Computed values

r2SCAN+rVV10 predicts that ScHfP2 (I41/amd) has a unit cell volume (16 atoms) of 288.8 Å³. WC predicts that SrBi intermetallic (Cmcm) has a volume of the unit cell of 287.8 Å³ and a number of formula units Z of 4. r2SCAN predicts that NbMo$_4$Co intermetallic (F-43m) (remark: not the ground state; doubtful) has a unit cell volume of 392.6 Å³ and a number of atoms in the cell of 24. EAM (force field) predicts that TaMo2 (Cmcm) has a unit cell volume (Z = 4) of 195.5 Å³ and a volume per atom of 16.29 Å³. r2SCAN predicts that Ba$_2$WPN$_5$ (Pm) has a conventional cell volume (Z = 2) of 341.5 Å³ and a volume per atom of 18.97 Å³. PBEsol gives RbZnAlBr$_6$ (rubidium zinc aluminum bromide) (P312) a unit cell volume of 290.0 Å³ and a number of formula units Z of 1. HSE06 gives CdAsP (I2$_1$2$_1$2$_1$) a conventional cell volume (Z = 4) of 287.0 Å³. r2SCAN predicts that PbB2Se4 (P21/c) has a cell volume of 650.4 Å³ and a number of atoms in the cell of 28. r2SCAN+rVV10 predicts that Ni$_4$Co$_3$V$_9$B$_{18}$N$_{18}$Cl$_{32}$ (Cm) has a unit cell volume (Z = 2) of 2752 Å³. PET-MAD-S 1.6 (machine-learned potential) gives Rb$_2$Cd$_2$AsBi (P4mm) a unit cell volume of 196.4 Å³ and a number of atoms in the cell of 6. PET-MAD-S 1.6 (machine-learned potential) gives copper disulfide (Pnnm) a unit cell volume of 97.81 Å³, a number of formula units Z of 2 and a volume per atom of 16.30 Å³. PET-OMat-S (machine-learned potential) predicts that HfVMn (Imma) has a unit-cell volume of 182.2 Å³ and a number of atoms in the cell of 12. r2SCAN+rVV10 predicts that Ba(OH)2 (I4mm) has a cell volume V (Z = 2) of 135.0 Å³ and a volume per atom of 13.50 Å³. r2SCAN gives MgF$_6$ (magnesium fluoride) (I4/mmm) a cell volume (14 atoms) of 202.0 Å³ and a volume per atom of 14.43 Å³. PBEsol predicts that copper zinc silicon selenide (I-4) has a unit cell volume (Z = 2) of 331.7 Å³. MACE-MPA-0 (machine-learned potential) predicts that cubic CsFeO$_2$ (remark: not the ground state) has a unit cell volume of 677.2 Å³, a number of atoms in the cell of 32 and a volume per atom of 21.16 Å³. r2SCAN predicts that SrAl intermetallic (R-3m) has a unit-cell volume (hexagonal axes, 12 atoms) of 446.2 Å³. r2SCAN predicts that KNaRuO$_4$ (potassium sodium ruthenium oxide) (Pnna) has a unit-cell volume (28 atoms) of 397.6 Å³ and a volume per atom of 14.20 Å³. r2SCAN gives BaTl$_2$Mo$_2$O$_8$ (barium thallium molybdenum oxide) (R-3m) a cell volume V (hexagonal axes) of 700.4 Å³, a number of formula units Z of 3 and a volume per atom of 17.96 Å³. PBEsol gives PdAu$_3$Re$_4$N$_8$ (palladium gold rhenium nitride) (P6$_3$/mmc) a cell volume V (Z = 2) of 364.2 Å³ and a volume per atom of 11.38 Å³. r2SCAN predicts that Pd$_3$PtO$_2$Cl$_4$ (C2/m) has a conventional cell volume of 405.0 Å³, a number of formula units Z of 2 and a volume per atom of 20.25 Å³. PBEsol predicts that Ti$_2$NF$_2$Cl (Pmmm) has a volume of the conventional unit cell (Z = 1) of 79.30 Å³ and a volume per atom of 13.22 Å³. r2SCAN gives ScPd$_3$Au$_2$ intermetallic (Cmmm) a unit-cell volume (12 atoms) of 195.5 Å³. MACE-MPA-0 (machine-learned potential) predicts that Y$_2$AgSn intermetallic (Amm2) has a conventional cell volume of 214.8 Å³, a number of atoms in the cell of 8 and a volume per atom of 26.85 Å³.